{"compound": "L10 AgAu", "space_group": "P4/mmm", "method": "EAM (force field)", "cell volume V (2 atoms) [Å³]": 33.50}
{"compound": "SnSe3", "space_group": "No. 12", "method": "r²SCAN+rVV10", "unit cell volume [Å³]": 555.4, "number of formula units Z": 4}
{"compound": "orthorhombic InS", "method": "PW91", "remark": "doubtful: it relaxed to a cell whose proportions differ from the given one's by over 8%", "cell volume [Å³]": 206.0, "number of atoms in the cell": 8, "volume per atom [Å³]": 25.75}
{"compound": "NaH", "space_group": "No. 225", "method": "PBEsol", "unit cell volume [Å³]": 110.0, "number of atoms in the cell": 8}
{"compound": "BaMgC2O6", "space_group": "No. 148", "method": "HSEsol", "cell volume (hexagonal axes, Z = 3) [Å³]": 357.7}
{"compound": "MgZn3S4", "space_group": "No. 215", "method": "r2SCAN", "volume of the unit cell [Å³]": 162.6, "number of formula units Z": 1}
{"compound": "Hg3AsS4Br", "space_group": "No. 186", "method": "vdW-DF2", "volume of the conventional unit cell (18 atoms) [Å³]": 522.0}
{"compound": "Bi4Ti3O12", "space_group": "No. 12", "method": "PBE", "unit cell volume (38 atoms) [Å³]": 510.6}
{"compound": "α-NaFeO2-type SrHfN2", "method": "rev-vdW-DF2", "unit cell volume (hexagonal axes, 12 atoms) [Å³]": 171.4}
{"compound": "beta-TiCu3", "method": "HSE06", "unit cell volume (8 atoms) [Å³]": 103.2, "volume per atom [Å³]": 12.90}
{"compound": "Ga4TeS3", "space_group": "No. 156", "method": "vdW-DF2", "unit cell volume [Å³]": 215.0, "number of formula units Z": 1}
{"compound": "Al4GaAs5", "space_group": "Cm", "method": "PET-OMAD-S+D3(BJ) (machine-learned potential)", "conventional cell volume [Å³]": 444.1, "number of formula units Z": 2}